DFT results

Fe8Ge2B3 in Pmmn, #59 by r2SCAN => density of states at the Fermi level 0.46 per eV per atom
HfTi2Pt4Sb4 in I-42m, #121 by PBE0-1/3+SOC => V/N 21.4 Å³ per atom
LiMn3Ti2O10 in P1, #1 by r2SCAN+U => hole effective mass mh* at 23° from the (100) normal 2.1 m_e, effective mass of holes at 16° to the b-axis 6.0 m_e
wurtzite aluminum nitride, Ca(Al)–Va(N) center by HSE06 => (2+/+) CTL above the VBM 1.52 eV, (2+/+) CTL below the CBM 4.08 eV, (+/0) CTL above the VBM 1.77 eV, (+/0) CTL below the CBM 3.83 eV, (0/−) CTL above the VBM 4.61 eV, (0/−) CTL below the CBM 0.98 eV
PtCu(110) surface in Pmc21, #26, thickness t = 4.5 Å by r2SCAN => average distance from each atom to its closest neighbor 2.548 angstrom, extent of the slab's atomic coordinates along the surface normal 2.293 angstrom, minimum distance between any two atoms 2.505 angstrom
strontium metavanadate (SrV2O6) in Pnma, #62 by HSE06 => calculated Eg 4.33 eV
SrAg2PbCl6 in R-3, #148, uniaxial strain ε = +1.5% along [1-100] by r2SCAN => wavenumber of the lowest-lying optical phonon at the Brillouin zone centre (negative if imaginary) 35.98 cm^-1
NiSc7Br12 in R-3, #148 by r2SCAN+rVV10 shifted to the HSE06 gap => no(589 nm) 2.75, refractive index along the c axis at 589 nm 1.94